According to BSE on r²SCAN, (NO)(BF4) in Pnma has a linear dichroism of the O K edge of 12.95 Mb and a depth of the O K edge's first peak under the conduction band by the Bethe-Salpeter equation of 7.6 eV.
At the BSE on r²SCAN level, Pb(SeO3)2 in P2_1/c shows a linear dichroism of the O K edge of 4.45 Mb and a depth of the O K edge's first peak under the conduction band by the Bethe-Salpeter equation of 1.1 eV.